Ti₅Al₂ in C2/m, external pressure of 12 GPa / HSE06 hybrid DFT / average volume per atom: 15.2 A^3/atom
Cd₃ZnS₃Te in R3m / HSE06 hybrid DFT / conduction-band effective mass: 0.16 m_e
anatase titanium dioxide in I4₁/amd, Ti-vacancy-assisted migration of Ti-site Al, 5- charge state / HSE06 hybrid DFT (remark: The guest and the vacancy have formal charges of one sign, so they may repel, and be kept together only by the definition) / energy barrier for migration within the (1 0 -1) plane: 2.24 eV / energy of the highest saddle point for an impurity jump: 2.24 eV
YAlTeO₆ in P-31c, Al vacancy (V_{Al}), in the growth limit that most favours this defect / r²SCAN with HSE06 band edges / defect formation energy at the valence band maximum (q = +2): 3.58 eV / defect formation energy at the valence band maximum (q = +1): 4.77 eV / defect formation energy at the valence band maximum (q = -1): 8.14 eV / defect formation energy at the valence band maximum (q = -2): 10.07 eV / defect formation energy at the valence band maximum (q = -3): 12.67 eV
M-type LuTaO4 in C2/c, Lu on Ta's site / r²SCAN with HSE06 band edges (remark: further charges may be stable) / (-1/-2) thermodynamic transition level above the valence band edge: 1.58 eV / (-1/-2) thermodynamic transition level below the conduction band edge: 4.14 eV
TiPtSi in F-43m / PET-OMat-S+D3(BJ) (machine-learned potential) / average volume per atom: 16.5 A^3/atom
NaLiPo in P4/nmm / r²SCAN+rVV10 shifted to the HSE06 gap / theoretical absorption onset relative to the band gap: 0.06 eV / threshold energy for direct absorption of 10 per micrometer: 3.14 eV / direct-transition absorption coefficient α(589 nm): 1.6 per μm / ideal solar cell efficiency for a 0.5 μm thick absorber with direct absorption only: 21.3 %
KCuCl2 in I-42d, +0.75% biaxial strain in the (001) plane / DFT (PBEsol) / lowest zone-centre optic mode frequency (negative when imaginary): 53.56 1/cm / mean electronic dielectric constant ε_∞: 3.482 / n_avg (long-wavelength limit, mean over directions): 1.866
Ru₁₂Zn₂P₇ in P-6 / r2SCAN meta-GGA / ⟨V_Bader⟩(Ru): 14.4 Å³ / ⟨V_Bader⟩(Zn): 13.3 Å³ / ⟨V_Bader⟩(P): 12.4 Å³
ZrTiRh₂ in Cmcm / r2SCAN meta-GGA / λ at the reflectance dip: 520 nm / R at the reflectance dip: 46 %
Rh₂MoO₆ in P4₂/mnm, negative charge carriers (e⁻) / r²SCAN + SOC (remark: The undoped crystal's own electrons and holes change the coefficient by 10 μV/K or more up to 10²¹ per cm³ at 300 K, up to 10²¹ at 600 K and up to 10²¹ at 900 K, and the second set's often at heavier doping and lower temperature too. Those values, of which some even have their sign reversed, hang on the overlap, and on giving electrons and holes the same relaxation time. r2SCAN can close a real gap. HSE06 gives these bands a gap of 0.63 eV) / thermoelectric power (TEP) at 600 K with doping of 1e+18 per cubic centimetre: -6 μV/K / thermoelectric power (TEP) at 600 K with doping of 1e+19 per cubic centimetre: -7 μV/K / thermoelectric power (TEP) at 600 K with doping of 1e+20 per cubic centimetre: -10 μV/K / thermoelectric power (TEP) at 600 K with doping of 1e+21 per cubic centimetre: -40 μV/K
AgPaV₂O₈ in P-3m1 / r²SCAN + SOC / SOC-corrected r2SCAN band gap: 2.57 eV